BSE on r²SCAN gives WP6F18 (R-3) a linear dichroism of the P K edge of 0.05 Mb and a depth of the P K edge's first peak under the conduction band by the Bethe-Salpeter equation of 4.0 eV.